Calculated properties

monoclinic CsCaHgBr5 in C2/c, no. 15 | r²SCAN+rVV10 | first-neighbor distance r(Hg–Br): 2.63 angstrom | first-neighbor distance r(Ca–Br): 2.77 angstrom | first-neighbor distance r(Cs–Br): 3.51 angstrom
tetragonal Mo2CrRhN in P4/mmm, no. 123 | MACE-MPA-0 (machine-learned potential) | E_f: -0.23 eV atom⁻¹
hexagonal Ba3AsP2 in P-62m, no. 189 | r²SCAN + SOC | spin-orbit-induced spin splitting in the valence band: 0.00 meV | spin-orbit-induced spin splitting in the conduction band: 0.00 meV
tetragonal Ca2Rh4CuAs3 in P-4m2, no. 115 | DFT (r2SCAN) | ρλ figure of merit along the worst transport axis: 19.6 ×10⁻¹⁶ Ω m²